Calculated properties

We ran r²SCAN on NdMnGe (P4/nmm) (remark: not the ground state) and found that its total magnetic moment per atom is 2.82 Bohr magnetons per atom.